| Crystal | Symmetry | Theory | Result |
|---|---|---|---|
| K4InI5 | R-3m, #166 | r2SCAN+rVV10 | energy above the hull (EAH) 17 meV atom⁻¹; cohesion energy 2.80 eV per atom; mass per unit volume 3.52 g/cm^3; formation enthalpy with spin-orbit coupling -1.427 eV per atom |
| CoPdF6 | R-3, #148 | r2SCAN+U | energy above the hull (EAH) 0.0 meV atom⁻¹; mass per unit volume 4.80 g/cm^3 |